First-principles data

Q: What does r2SCAN+U give for Mg2MnNbO6 (magnesium manganese niobium oxide) in P1 (at 300 K)?
A: The lattice component of thermal conductivity (κl) is 7.7 W m-1 K-1, the κ_lat without phonon-isotope scattering is 7.7 W m-1 K-1, the lattice thermal conductivity at a grain size of 100 nm is 5.1 W m-1 K-1, the thermal diffusivity α (lattice only) is 2.6 mm²/s, the volumetric heat capacity at constant volume is 2.93 MJ/(m³ K) and the heat-capacity-weighted anharmonic phonon linewidth as a percentage of frequency is 1.8.

Q: What does r2SCAN give for Ag2PdO2 (silver palladium oxide) in Immm (at 300 K)?
A: The κL along a is 9.4 W m-1 K-1, the LTC along the b-axis is 4.0 W m-1 K-1 and the κL along c is 0.75 W m-1 K-1.

Task: estimate the r2SCAN result for NaLiSe (sodium lithium selenide) in Pnma (at 300 K).
Answer: κL along a 3.1 W m-1 K-1, LTC along the b-axis 3.6 W m-1 K-1 and κL along c 2.9 W m-1 K-1

Task: estimate the r2SCAN result for SrBiO5As in P-1 (at 600 K).
Answer: κL along a 1.6 W m-1 K-1, LTC along the b-axis 1.5 W m-1 K-1 and κL along c 1.8 W m-1 K-1